Calculated properties

## AuCuPt2Sc4 (R-3m)
DFT (r2SCAN) results
unit cell volume (hexagonal axes): 430.6 Å³
number of atoms in the cell: 24

## Ta2Ru5As (Pbam)
PET-MAD-S 1.6 (machine-learned potential) results
unit cell volume: 233.7 Å³
number of atoms in the cell: 16

## ordered Ba0.2Sr0.8O (C2/m)
DFT (PBEsol) results
unit cell volume (20 atoms): 351.4 Å³

## Sb3GaSeS3Te2 (Cm)
rev-vdW-DF2 results
unit cell volume: 531.2 Å³
number of formula units Z: 2

## B2AsSb (P-4m2)
hybrid DFT (HSE06) results
unit cell volume (4 atoms): 62.67 Å³

## ordered MgS0.5Te0.5 (P3m1)
DFT (r2SCAN) results
unit cell volume: 110.9 Å³
number of atoms in the cell: 4

## zincblende zinc telluride
DFT (PBE) results
unit cell volume: 237.6 Å³
number of formula units Z: 4

## Sb8S9 (R-3m)
optPBE-vdW results
unit cell volume (hexagonal axes): 1351 Å³
number of formula units Z: 3
volume per atom: 26.49 Å³

## Cu4LaCaGe4 (C2/m)
PET-OMAD-S (machine-learned potential) results
unit cell volume: 345.0 Å³
number of formula units Z: 2
volume per atom: 17.25 Å³

## CuPt3B (R3c)
DFT (r2SCAN) results
unit cell volume (hexagonal axes): 402.3 Å³
number of atoms in the cell: 30

## GaFe5Ti4 (P4/mmm)
DFT (PBEsol) results
unit cell volume (Z = 1): 122.1 Å³

## ZnSc2GeN4 (I-4)
PET-OMAD-S (machine-learned potential) results
unit cell volume (16 atoms): 203.4 Å³

## LiPdVO4 (Imma)
DFT (r2SCAN) results
unit cell volume: 354.5 Å³
number of formula units Z: 4

## BeO (F-43m)
DFT (r2SCAN) results
unit cell volume (Z = 4): 54.96 Å³

## ZnMg3O4 (Cmmm)
rigid-ion Morse (force field) results
unit cell volume: 150.5 Å³
number of formula units Z: 2
volume per atom: 9.407 Å³

## PdZrSi (P2_1/m)
DFT (r2SCAN) results
unit cell volume (Z = 6): 295.7 Å³

## Zr4CN3 (R-3m)
r²SCAN+SOC results
unit cell volume (hexagonal axes, Z = 3): 295.7 Å³
volume per atom: 12.32 Å³

## Bi2Pd2Sr (I4/mmm)
DFT (r2SCAN) results
unit cell volume: 262.1 Å³
number of formula units Z: 2
volume per atom: 26.21 Å³

## Hg2GeSiAs4 (I-4)
r²SCAN+rVV10 results
unit cell volume: 390.4 Å³
number of atoms in the cell: 16

## Ir4N (Pm-3m)
DFT (PBEsol) results
unit cell volume: 65.06 Å³
number of atoms in the cell: 5

## RbKAsCl6 (P312)
r²SCAN+rVV10 results
unit cell volume: 294.6 Å³
number of formula units Z: 1

## V2CrKO7 (P2/c)
r²SCAN+U results
unit cell volume (Z = 2): 264.0 Å³

## Sc4AsSe3 (I4/mmm)
DFT (r2SCAN) results
unit cell volume (Z = 2): 326.7 Å³

## Sn2Ca3O7 (Cmc2_1)
r²SCAN+rVV10 results
unit cell volume: 620.2 Å³
number of formula units Z: 4

## Ga2Ir3Fe (P4/mmm)
PET-OMat-S (machine-learned potential) results
unit cell volume (6 atoms): 84.51 Å³

## Os3Th4 (I-43d)
DFT (r2SCAN) results
unit cell volume (28 atoms): 692.7 Å³

## Al3Ge2 (P4/mbm)
DFT (PBE) results
unit cell volume: 181.6 Å³
number of atoms in the cell: 10

## Bi2SrO6 (P-31m)
r²SCAN+rVV10 results
unit cell volume: 142.0 Å³
number of atoms in the cell: 9

## BaFe4O7 (P63/m)
SevenNet-0 (machine-learned potential) results
remark: not the ground state
unit cell volume: 336.2 Å³
number of atoms in the cell: 24

## BiMg7 (P-6m2)
DFT (r2SCAN) results
unit cell volume: 187.0 Å³
number of atoms in the cell: 8

## SrK2F4 (Pbam)
DFT (r2SCAN) results
unit cell volume (Z = 2): 264.5 Å³

## Sc16Mg7PbO32 (P-43m)
r²SCAN0 results
unit cell volume: 676.5 Å³
number of atoms in the cell: 56